DFT results

## monoclinic V2W2Mo3 (#12)
DFT (r2SCAN) results
bulk modulus: 266 GPa

## monoclinic PdRh2PtAg2 (#12)
MACE-MPA-0 (machine-learned potential) results
bulk modulus: 155 GPa

## tetragonal Ag5Cu (#123)
PET-OMAD-S (machine-learned potential) results
bulk modulus: 119 GPa

## hexagonal NaPt2Se3 (#186)
DFT (r2SCAN) results
bulk modulus: 37 GPa

## Sr2AgZnF8 (P-1)
DFT (r2SCAN) results
bulk modulus: 51 GPa

## cubic CdS (#216)
revTPSS results
bulk modulus: 55 GPa
experimental value: CdS (hexagonal, P63mc): bulk modulus = 59 GPa (polycrystal, 293 K)

## hexagonal CaZn2 (#194)
DFT (r2SCAN) results
bulk modulus: 55 GPa

## orthorhombic RbLiO (#64)
r²SCAN+rVV10 results
bulk modulus: 38 GPa